Calculations on monoclinic VHfSSe$_3$ in Pm with PBE+D3(BJ) yield a cell volume V of 125.2 Å³, a number of atoms in the cell of 6 and a volume per atom of 20.87 Å³.
Calculations on tetragonal Zr$_2$TiN$_3$ in I4/mmm with PET-OMAD-S (machine-learned potential) yield a cell volume V (12 atoms) of 132.7 Å³.